1. MgTi2CrO6 in #1: PBE+U total spin moment 0.00 μB per formula unit
2. NiPd8In3 in #69: r²SCAN (remark: the magnetic order is undecided) magnetic moment 0.00 μB per formula unit
3. LaRu3Zn2 in #191: r²SCAN total spin moment per formula unit 0.00 μB
4. Nb2VRu5B2 in #127: PBE net moment 0.00 μB/formula unit
5. HgZnBe2Te4 in #82: r2SCAN+rVV10 total magnetic moment 0.00 μB per formula unit
6. MoCo3 in I4/mmm: LDA (remark: another spin order may be lower) net moment 1.06 μB/formula unit
7. Sc6N5 in C2/m: r²SCAN magnetic moment per formula unit 0.00 μB
8. FePO4 in #63: revTPSS (remark: other calculations of this phase find no net moment) magnetic moment 4.99 μB/formula unit
9. Mo2Si2O7 in C2/m: r2SCANh net moment 0.00 μB/formula unit
10. Ga3F8 in #71: r²SCAN total spin moment per formula unit 0.00 μB
11. SnSbAsTe in P21/m: optB86b-vdW magnetic moment 0.00 μB/formula unit
12. K2TaBr6 in #139: r2SCAN+rVV10 total spin moment 0.00 μB per formula unit